Computed values

Cu5MgS6 (Cm, #8) by PBE → unit-cell volume (24 atoms) 446.0 Å³
SrCaSn (Pnma) by PET-MAD-S 1.6 (machine-learned potential) → unit-cell volume (12 atoms) 420.6 Å³